Crystal; Symmetry; Functional; Remark; Highest Γ-point phonon frequency [cm^-1]
KSbTe2; Fd-3m; r2SCAN+rVV10; without LO-TO splitting; 146
BaAg2MgV2O8; P-3; r2SCAN; without LO-TO splitting; 877